Calculated properties

- orthorhombic Cd₂LaRh (space group Cmcm), constrained to the Mg₂LaRh lattice: PBEsol+DMFT electronic specific heat coefficient 5.536 mJ/(mol K²)
- tetragonal Ru₃Ti₂Y (space group P4/mmm): PBEsol+DMFT electronic specific heat coefficient 6.018 mJ/(mol K²)
- A15 AuV₃, [110] axis strained uniaxially by -2%: PBEsol+DMFT electronic specific heat coefficient 37.308 mJ/(mol K²)
- tetragonal CoFe₄Sb₄ (space group I4/m): PBEsol+DMFT electronic specific heat coefficient 131.22 mJ/(mol K²)
- tetragonal AsNi₅Tl (space group P4/mmm), constrained to the Ni₅AlAs lattice: PBEsol+DMFT electronic specific heat coefficient 3.899 mJ/(mol K²)
- NbTiC (space group P4/nmm): PBEsol+DMFT electronic specific heat coefficient 5.181 mJ/(mol K²)
- orthorhombic Al₄CaNi₂Sc (space group Amm2): PBEsol+DMFT electronic specific heat coefficient 10.040 mJ/(mol K²)
- orthorhombic C₂N₂NbTa₃ (space group Pmm2): PBEsol+DMFT electronic specific heat coefficient 9.792 mJ/(mol K²)
- tetragonal Nb₅Re (space group P4/mmm): PBEsol+DMFT electronic specific heat coefficient 14.766 mJ/(mol K²)
- orthorhombic Co₆ScTi₅ (space group Immm): PBEsol+DMFT electronic specific heat coefficient 61.78 mJ/(mol K²)
- Ca2RhAgN (space group P4/mmm): PBEsol+DMFT electronic specific heat coefficient 4.850 mJ/(mol K²)
- monoclinic AgMo₃O₈ (space group C2/m): PBEsol+DMFT electronic specific heat coefficient 12.29 mJ/(mol K²)